ordered GaAs₀.₅P₀.₅ (Cm, monoclinic) / PET-OMAD-S (machine-learned potential) / unit cell volume (16 atoms): 341.7 Å³ / volume per atom: 21.36 Å³